Calculated properties

According to r2SCAN meta-GGA, Sn8Ti3HfO16 in C222 has a unit cell volume of 887.0 Å³, a number of formula units Z of 2 and a volume per atom of 15.84 Å³.
According to DFT (PBEsol), Bi5Ti2Se12 in C2/m has a volume of the conventional unit cell of 1008 Å³ and a number of atoms in the cell of 38.
According to r2SCAN meta-GGA, Pd3YbS4 in Pm-3n has a unit cell volume of 294.6 Å³ and a number of formula units Z of 2.
At the PET-MAD-S 1.6 (machine-learned potential) level, Al3Ga2Sb5 in Imm2 shows a volume of the unit cell (20 atoms) of 585.7 Å³.
At the r2SCAN meta-GGA level, europium hexaboride (EuB6) in Pm-3m shows a unit-cell volume (7 atoms) of 71.61 Å³ and a volume per atom of 10.23 Å³.
At the HSE06 hybrid DFT level, TlK2PO4 in Imm2 shows a conventional cell volume (16 atoms) of 283.6 Å³.
According to rigid-ion Morse (force field), hexagonal germanium(IV) oxide has a volume of the unit cell of 149.6 Å³ and a number of formula units Z of 3.
At the SevenNet-l3i5 (machine-learned potential) level, MgB2Te4 in I4/m shows a unit cell volume of 391.2 Å³ and a number of formula units Z of 2.
At the PET-OMat-S (machine-learned potential) level, ZnMgSe2 in Imma shows a unit-cell volume of 646.6 Å³ and a number of atoms in the cell of 32.
At the r2SCAN meta-GGA level, Al47Sc16Si in I4/mmm shows a cell volume V of 2176 Å³ and a number of atoms in the cell of 128.
According to DFT (PBE), double perovskite ReCoSr2O6 (remark: not the ground state) has a unit cell volume of 249.8 Å³ and a number of formula units Z of 2.
According to revPBE, BiYNa in I4/mmm has a unit cell volume of 366.2 Å³ and a number of formula units Z of 4.
At the EAM (force field) level, CoAl in Pnma (remark: doubtful: it relaxed to a cell whose proportions differ from the given one's by over 8%) shows a unit cell volume (Z = 4) of 107.4 Å³.
According to PET-MAD-S 1.6 (machine-learned potential), Ta2HfSi2 in P4/mbm has a unit-cell volume of 162.4 Å³ and a number of formula units Z of 2.
According to DFT (PBE), MoV2B4 in Immm has a unit cell volume (14 atoms) of 125.0 Å³ and a volume per atom of 8.930 Å³.
At the DFT (PBEsol) level, NiBi2Sr2Te2O12 in R-3 shows a unit cell volume (hexagonal axes, 57 atoms) of 725.2 Å³.
According to r2SCAN meta-GGA, AlLaLi2O4 in I-42m has a volume of the unit cell of 179.8 Å³ and a number of formula units Z of 2.
According to SevenNet-0 (machine-learned potential), CaPbTi2O6 in Pmm2 has a unit cell volume of 137.3 Å³, a number of formula units Z of 1 and a volume per atom of 13.73 Å³.
According to r2SCAN meta-GGA, Au2Pd2SnSb in R3m has a conventional cell volume (hexagonal axes) of 377.9 Å³ and a number of formula units Z of 3.
According to DFT (PBEsol), Sn2TeS in P4/mmm has a unit cell volume of 112.9 Å³ and a number of atoms in the cell of 4.
At the DFT-LDA level, Ti4HfN6 in Cmcm shows a conventional cell volume of 422.8 Å³ and a number of atoms in the cell of 44.
According to r2SCAN meta-GGA, Ta4B3 in Cm has a cell volume (56 atoms) of 687.7 Å³ and a volume per atom of 12.28 Å³.
According to DFT (PBEsol), Ir2Ni in P-3m1 has a unit cell volume of 39.09 Å³ and a number of atoms in the cell of 3.
According to r2SCAN meta-GGA, GaAlNP in P3m1 has a conventional cell volume (Z = 2) of 122.3 Å³.
According to r2SCAN meta-GGA, Os3Ba2O8 in C2/m has a unit cell volume (Z = 2) of 394.9 Å³.
According to MACE-MPA-0 (machine-learned potential), Ag3CuNi in Cm has a unit-cell volume (Z = 2) of 154.1 Å³ and a volume per atom of 15.41 Å³.
At the DFT (PBEsol) level, IrCoNb10 in C2/m shows a unit cell volume (Z = 2) of 396.9 Å³ and a volume per atom of 16.54 Å³.
At the PW91 level, Ga4AsPSb2 in Pm shows a unit cell volume of 208.0 Å³ and a number of formula units Z of 1.
At the HSE06+D3 level, indium monoiodide (InI) in Cmcm shows a volume of the conventional unit cell of 276.0 Å³ and a number of atoms in the cell of 8.
According to r2SCAN meta-GGA, C15b Ni4MgPr has a cell volume of 351.6 Å³ and a number of atoms in the cell of 24.
At the r2SCAN meta-GGA level, ScCs3As2 in Ibam shows a unit-cell volume (Z = 4) of 982.8 Å³.
According to HSE06 hybrid DFT, TaTiSbO6 in Cc has a cell volume of 443.2 Å³ and a number of formula units Z of 4.